- calcium pyroantimonate (P21): MACE-MPA-0 (machine-learned potential) GH 59.00 GPa, E_Hill 148.7 GPa, Hill-averaged Poisson ratio 0.260, polycrystalline P-wave velocity 6.059 km/s, polycrystalline shear wave velocity 3.450 km/s, elastic Debye temperature θD 482.3 K
- Mn5Ga (Cmmm): PET-OMat-S (machine-learned potential) GH 66.37 GPa, E_Hill 157.0 GPa, Hill-averaged Poisson ratio 0.183, polycrystalline P-wave velocity 4.607 km/s, polycrystalline shear wave velocity 2.870 km/s, elastic Debye temperature θD 413.2 K
- Ca2Au (I4/mmm): SevenNet-0 (machine-learned potential) GH 11.28 GPa, E_Hill 29.88 GPa, elastic constant C11 56.92 GPa, elastic constant C12 22.65 GPa, elastic constant C13 19.98 GPa, elastic constant C33 30.29 GPa
- CdHgZn3Te5 (Cm): Stillinger-Weber (force field) GH 18.75 GPa, E_Hill 49.81 GPa, Hill-averaged Poisson ratio 0.328, polycrystalline P-wave velocity 3.423 km/s, polycrystalline shear wave velocity 1.731 km/s, elastic Debye temperature θD 185.1 K
- Ag7In (Fm-3m): PET-MAD-S 1.6 (machine-learned potential) GH 25.31 GPa, E_Hill 68.51 GPa, elastic constant C11 95.17 GPa, elastic constant C12 69.04 GPa, elastic constant C44 39.34 GPa, Hill-averaged Poisson ratio 0.353
- Sc2Co3Si (P63/mmc): PBEsol GH 86.97 GPa, E_Hill 223.1 GPa, elastic constant C11 316.2 GPa, elastic constant C12 90.07 GPa, elastic constant C13 107.6 GPa, elastic constant C33 296.3 GPa
- MgTaNi2 (P4/mmm): SevenNet-l3i5 (machine-learned potential) GH 34.58 GPa, E_Hill 93.19 GPa, elastic constant C11 133.1 GPa, elastic constant C12 108.4 GPa, elastic constant C13 66.84 GPa, elastic constant C33 166.0 GPa
- Zr2RuCo3 (R-3m): HSE06 GH 72.11 GPa, E_Hill 194.1 GPa, elastic constant C11 317.9 GPa, elastic constant C12 165.3 GPa, elastic constant C13 150.8 GPa, elastic constant C33 316.8 GPa